Tl2PdF4 in P4/mmm / r2SCAN+rVV10 / magnetic moment: 0.0 μB/atom
orthorhombic V2Be3Si in Cmcm, No. 63 / PET-OMAD, quasi-harmonic to first order (on a structure that the potential relaxed and DFT didn't) / orientationally averaged coefficient of linear thermal expansion α at 300 K from a machine-learned interatomic potential: 9.3 10⁻⁶/K / MLIP-predicted mean CLTE, 300 K to 1000 K: 11.4 10⁻⁶/K / thermodynamic Grüneisen parameter at 300 K computed with a machine-learned interatomic potential: 1.47 / a-axis CTE at 300 K (MLIP): 10.4 10⁻⁶/K / b-axis CTE at 300 K (ML potential): 8.3 10⁻⁶/K / αc (300 K, MLIP): 9.3 10⁻⁶/K
Nd2Zn4Sb2As3 in R-3m / r2SCAN / theoretical density: 6.23 g/cc / DOS at the Fermi level: 0.179 per eV per atom
AuZn2Sn2 in Ccc2, -0.75% uniaxial strain along [010] / PBE (remark: doubtful) / strain energy: 0.206 meV atom⁻¹
hexagonal CaAs in P63/mmc, No. 194 / r2SCAN+rVV10 / ΔEf: -1.3 eV/atom
hexagonal UIrIn in P-62m, No. 189 / r2SCAN / theoretical density: 14.13 g/cc / E_compound − E_competing phases: -12 meV atom⁻¹ / E_coh: 5.56 eV/atom / DOS at the Fermi level: 0.84 per eV per atom
In in I4/mmm, -1.2% uniaxial strain along [100] / PBEsol (remark: doubtful: the k-mesh, or the interpolation on it, may be too coarse) / strain energy: -0.331 meV atom⁻¹ / tension-positive uniaxial stress: -0.164 GPa
monoclinic MgFe2TeCl4 in C2, No. 5 / r2SCAN+U / magnetic moment: 0.0 μB/atom
tetragonal Li2PtH2 in I4/mmm, No. 139, wavelength: 633, thickness: 10 / r2SCAN / red–green coordinate a*: -1 / b* (yellowness/blueness): 4 / chroma in the L*a*b* color space: 4 / fraction of incident solar radiation absorbed by a flat surface: 37 % / light transmittance τv of a layer of thickness 10 nm under daylight illumination: 82 % / hyperbolic bandwidth: 2.62 eV
Ge2SeS, two-dimensional (2D) nanosheet / r2SCAN (remark: doubtful: it includes the strain energy of another functional's geometry) / ΔEf: -0.1 eV/atom
tetragonal Co2HfSi2 in I4/mmm, No. 139 / PBEsol / theoretical density: 9.035 g/cc / mean nearest-neighbour distance: 2.342 Å / a: 3.689 Å / unit cell dimension c: 9.524 Å / mean bond length between the Hf site and its 16 nearest neighbours: 2.932 Å
orthorhombic KTi3Bi3Te in Fmmm, No. 69 / r2SCAN / theoretical density: 7.40 g/cc / E_compound − E_competing phases: 37 meV atom⁻¹ / E_coh: 3.48 eV/atom / DOS at the Fermi level: 0.38 per eV per atom